Simulation summary

thorium nitride fluoride in R-3m, no. 166, v_{F} defect | r2SCAN with HSE06 band edges | 0–0 transition energy for hole capture starting from charge state 0: 2.01 eV
yttrium trifluoride in P-3c1, no. 165, v_{F} defect, 12g (0.07, 0.37, 0.92) | r2SCAN with HSE06 band edges (remark: further charges may be stable) | 0–0 transition energy for hole capture starting from charge state 0: 7.80 eV | lattice relaxation energy for hole capture by the 0 charge state: 2.22 eV | average phonon energy for hole capture in charge state 0: 38 meV | lower-bound Huang-Rhys factor for capture of a hole by the defect with charge 0: 59.1 | classical activation barrier to radiationless hole capture at a centre of charge 0: 3.51 eV | emission maximum assuming radiative hole capture by a center of charge 0: 5.58 eV
ZnBeSe2 in I-42d, interstitial Se | r2SCAN with HSE06 band edges | E_ZPL (electron capture, initial charge +1): 3.04 eV | lattice relaxation energy for electron capture by the +1 charge state: 0.33 eV | mean phonon energy ħω for electron capture at q = +1: 31 meV | lower bound to the Huang-Rhys S factor for electron capture at a centre in charge state +1: 10.5 | classical electron capture barrier for charge state +1: 5.59 eV | PL peak position for radiative electron capture by the +1 charge state: 2.71 eV
KNaTe in Pnma, no. 62, H_{i} defect | r2SCAN+rVV10 with HSE06 band edges | 0–0 transition energy for hole capture starting from charge state -1: 1.50 eV | lattice relaxation energy for hole capture by the -1 charge state: 0.72 eV | average phonon energy for hole capture in charge state -1: 20 meV | lower-bound Huang-Rhys factor for capture of a hole by the defect with charge -1: 36.7 | classical activation barrier to radiationless hole capture at a centre of charge -1: 0.21 eV | emission maximum assuming radiative hole capture by a center of charge -1: 0.78 eV
K2AgAs3Se6 in P21/c, As on Ag's site | r2SCAN+rVV10 with HSE06 band edges (remark: further charges may be stable) | E_ZPL (electron capture, initial charge +2): 1.45 eV | lattice relaxation energy for electron capture by the +2 charge state: 0.59 eV | mean phonon energy ħω for electron capture at q = +2: 12 meV | lower bound to the Huang-Rhys S factor for electron capture at a centre in charge state +2: 50.6 | classical electron capture barrier for charge state +2: 0.32 eV | PL peak position for radiative electron capture by the +2 charge state: 0.87 eV
Na2Se3 in Pnma, Sb on Se's site, site 4c at 0.38 0.25 0.2 | r2SCAN with HSE06 band edges | 0–0 transition energy for hole capture starting from charge state -1: 1.21 eV | lattice relaxation energy for hole capture by the -1 charge state: 0.30 eV | average phonon energy for hole capture in charge state -1: 20 meV | lower-bound Huang-Rhys factor for capture of a hole by the defect with charge -1: 15.1 | classical activation barrier to radiationless hole capture at a centre of charge -1: 0.69 eV | emission maximum assuming radiative hole capture by a center of charge -1: 0.91 eV
CuPt-ordered InAs0.5P0.5, P_{i} defect | r2SCAN+rVV10 with HSE06 band edges | E_ZPL (electron capture, initial charge +1): 0.59 eV | lattice relaxation energy for electron capture by the +1 charge state: 1.07 eV | mean phonon energy ħω for electron capture at q = +1: 15 meV | lower bound to the Huang-Rhys S factor for electron capture at a centre in charge state +1: 72.2 | classical electron capture barrier for charge state +1: 0.05 eV
scheelite-type yttrium orthovanadate in I41/a, no. 88, N_{O} defect | r2SCAN with HSE06 band edges (remark: further charges may be stable) | E_ZPL (electron capture, initial charge 0): 2.28 eV